Computed values

RbSnF3 (space group Pnma) was studied in hybrid DFT (HSE06), where its calculated smallest direct band-gap energy E$_{g}$,dir equals 4.55 eV.